Within r2SCAN with HSE06 band edges, N_Te in Cu₂CdSiTeSe₃ [Cm, monoclinic] (growth conditions giving the lowest defect formation energy) is found to have a formation energy at the VBM for charge state 0 of 3.48 eV and a formation energy at the VBM for charge state -1 of 3.54 eV.

Within r²SCAN, Ca5Ni4 [C2/m] is found to have a plasma frequency of 2.80 eV, a √⟨v_F²⟩ of 3.68 ×10⁵ m/s, a bulk resistivity × electron mean free path of 25.3 ×10⁻¹⁶ Ω m², a ħω_p,min of 2.44 eV, a maximum Drude plasma frequency of 3.23 eV and a ρλ along the most favorable axis of 18.4 ×10⁻¹⁶ Ω m².

Within HSE06+SOC, n-type carriers in CdGeN₂ [I4̄2d, tetragonal] is found to have a maximum S²σ/τ at 300 K of 1.7 ×10¹⁰ W/(m K² s), a maximum S²σ/τ at 600 K of 4.6 ×10¹⁰ W/(m K² s) and a maximum S²σ/τ at 900 K of 8.4 ×10¹⁰ W/(m K² s).

β-W-type Nb₃In (110) (top layer half a plane of Nb, then Nb and Nb) was studied in r²SCAN, where its work function φ equals 3.7 eV.